Simulation summary

According to MACE-MPA-0 (machine-learned potential), SnCa$_6$SiO$_2$ (I4/mmm) has a conventional cell volume of 450.6 Å³ and a number of formula units Z of 2.
At the r2SCAN meta-GGA level, Sn$_2$Zn$_2$P$_3$Sb (C2) shows a conventional cell volume of 393.3 Å³ and a number of formula units Z of 2.
According to r2SCAN+rVV10, P$_2$O$_2$Te (C2/c) has a conventional cell volume of 798.0 Å³ and a number of formula units Z of 8.
According to SevenNet-0 (machine-learned potential), SiGe$_2$ (C222$_1$) has a conventional cell volume of 508.8 Å³, a number of atoms in the cell of 24 and a volume per atom of 21.20 Å³.